- Pb2SnCdTe4 (R3m), R3m order with 30% unlike pairs: DFT (PBEsol) ΔE relative to the R-3m configuration 2.163 meV/atom